TiMnPd6 in P4/mmm
functional: r2SCAN
nearest neighbours (Pd–Pd): 2.73 Å
nearest neighbours (Ti–Pd): 2.73 Å
nearest neighbours (Mn–Pd): 2.75 Å

Cu<sub>2</sub>BeGeS<sub>4</sub> in I-42m, No. 121
functional: r2SCAN
thermal pressure at 300 K (a): 2.3 MPa/K
thermal pressure at 300 K (b): 2.3 MPa/K
thermal pressure at 300 K (c): 2.8 MPa/K

NiRuZnAl in Pmmm, No. 47
functional: r2SCAN
bulk modulus: 194 GPa

MoO<sub>3</sub>-II in P2<sub>1</sub>/m, No. 11, H interstitial defect (H<sub>i</sub>)
functional: r2SCAN+rVV10 with HSE06 band edges
remark: further charges may be stable
transition level above valence band (+1/0): 2.29 eV
transition level below conduction band (+1/0): 0.99 eV